crystal & space group & system & functional & remark & result & measured \\
\hline
AlCrCl6 & C2, #5 & - & r2SCAN+U+rVV10 & - & absolute value of eQV_zz/h at the chromium nucleus 0.893 MHz; highest ν_NQR(Cr) 0.447 MHz & - \\
Co6Zn2CN & P4/mmm, #123 & - & r2SCAN + SOC & - & m_orb(N) for M ∥ c 0.002 μ_B; orbital contribution to the N magnetic moment with spins oriented along the a axis 0.002 μ_B & - \\
Ba5Gd8Zn4O21 & I4/m, #87 & - & DFT-r2SCAN & - & largest on-site spin moment (sphere-integrated) 6.86 μ_B; E(best non-AM order) − E(best AM order) -0.1 meV per magnetic atom & - \\
amorphous Zr76Ba17Ti7 oxide & - & - & r2SCAN+rVV10 & a learned potential made the glass & site-averaged Ba Born charge 2.88 e; site-averaged O Born charge -2.53 e; site-averaged Ti Born charge 4.45 e; site-averaged Zr Born charge 5.02 e & - \\
Ni2CuSn & I4/mmm, #139 & +1% biaxial strain in the (001) plane & DFT-PBEsol & - & minimum optical phonon frequency ω_min at the Γ point (imaginary modes negative) 150.8 cm^-1 & - \\
La4PdPtSi6 & C2, #5 & - & DFT (LDA) & - & electronic density of states near the Fermi level (within about 0.4 eV) 0.513 states/eV per atom & - \\
Y3Zn4Al2 & C2/m, #12 & - & DFT-r2SCAN & - & interband imaginary permittivity ε″ at 3 eV 10; interband imaginary permittivity ε″ at 5 eV 8.4 & - \\
ErCuS2 & Pnma, #62 & Mg_Er center, in the growth that favours it most & r2SCAN with HSE06 band edges & further charges may be stable & formation energy E_f of the defect with charge +1 for a Fermi level at the top of the valence band 1.91 eV; formation energy E_f of the defect with charge -1 for a Fermi level at the top of the valence band 1.28 eV & - \\
YbPdGa & Pnma & (101) surface, ending in YbPd over Yb & DFT-r2SCAN & - & outward relaxation of surface Yb atoms relative to the slab center -0.04 Å; outward relaxation of surface Pd atoms relative to the slab center -0.31 Å & - \\
TiTaP2 & P-3m1, #164 & - & DFT-r2SCAN & - & interband imaginary permittivity ε″ at 3 eV 16; interband imaginary permittivity ε″ at 5 eV 8.9 & - \\
YNi2Ga & P63/mmc & - & DFT-PBEsol & - & ΔEf -0.58 eV/atom & - \\
RbGaGeS4 & P21 & - & r2SCAN+rVV10 & - & energy above the ground-state hull 0.0 meV/atom; cohesion energy 3.82 eV/atom; density 3.14 g/cm³ & RbGaGeS4 (orthorhombic): density 3.24 g/cm³ (calculated from X-ray cell) \\